First-principles data

According to DFT-r2SCAN, LaCo2Zn5 in #71 has a permittivity at 633 nm (ε1) of -10 and a permittivity at 633 nm (ε2) of 23. At the DFT-r2SCAN level, Heusler Au2HfIn shows a permittivity at 633 nm (ε1) of -8.8 and a permittivity at 633 nm (ε2) of 25. At the DFT-r2SCAN level, Zr5SnP2 in #140 shows a permittivity at 633 nm (ε1) of 0.01 and a permittivity at 633 nm (ε2) of 16. According to DFT-r2SCAN, Sc4GaSnN in #63 has a permittivity at 633 nm (ε1) of 1.0 and a permittivity at 633 nm (ε2) of 15. According to DFT-r2SCAN, Nb5AlAs2 in #140 has a permittivity at 633 nm (ε1) of 1.2 and a permittivity at 633 nm (ε2) of 26. According to DFT-r2SCAN, NbIr in #51 has a permittivity at 633 nm (ε1) of 4.9 and a permittivity at 633 nm (ε2) of 25. At the DFT-r2SCAN level, MgAg4Al in #38 shows a permittivity at 633 nm (ε1) of -13 and a permittivity at 633 nm (ε2) of 12. According to DFT-r2SCAN, Co3Ir2 in R-3m has a permittivity at 633 nm (ε1) of -16 and a permittivity at 633 nm (ε2) of 27. At the DFT-r2SCAN level, TiAlB4 in Immm shows a permittivity at 633 nm (ε1) of 3.6 and a permittivity at 633 nm (ε2) of 19. At the DFT-r2SCAN level, PdPt3Si4 in #6 shows a permittivity at 633 nm (ε1) of 7.8 and a permittivity at 633 nm (ε2) of 14. At the DFT-r2SCAN level, Cs2PtHg in #164 shows a permittivity at 633 nm (ε1) of 2.5 and a permittivity at 633 nm (ε2) of 3.2. According to DFT-r2SCAN, La4Co2Rh in #122 has a permittivity at 633 nm (ε1) of -6.4 and a permittivity at 633 nm (ε2) of 29. According to DFT-r2SCAN, Ni5Ir in Cmmm has a permittivity at 633 nm (ε1) of -14 and a permittivity at 633 nm (ε2) of 26. According to DFT-r2SCAN, Mg6ZnBi in #38 has a permittivity at 633 nm (ε1) of -31 and a permittivity at 633 nm (ε2) of 26. At the DFT-r2SCAN level, Nb6VGa in #200 shows a permittivity at 633 nm (ε1) of -6.0 and a permittivity at 633 nm (ε2) of 27. At the DFT-r2SCAN level, La3Ru2Al3 in C2/m shows a permittivity at 633 nm (ε1) of 0.05 and a permittivity at 633 nm (ε2) of 23.